Simulation summary

| crystal | space group | theory | result |
|---|---|---|---|
| Pd3NiCs2F12 | No. 12 | r2SCAN+U | convex hull distance ΔE_hull 22 meV per atom; calculated density 4.80 g/cm³ |
| AmFe2LaO6 | No. 31 | r2SCAN+U | convex hull distance ΔE_hull 12 meV per atom; calculated density 8.14 g/cm³; formation energy with SOC -2.707 eV/atom |
| TaTlOCl4 | No. 5 | r2SCAN+rVV10 | convex hull distance ΔE_hull 0.0 meV per atom; cohesive energy of the solid 4.55 eV/atom; calculated density 5.45 g/cm³; formation energy with SOC -1.841 eV/atom |
| MgK2H2F2 | No. 139 | r²SCAN | convex hull distance ΔE_hull 22 meV per atom; cohesive energy of the solid 3.26 eV/atom; calculated density 2.32 g/cm³ |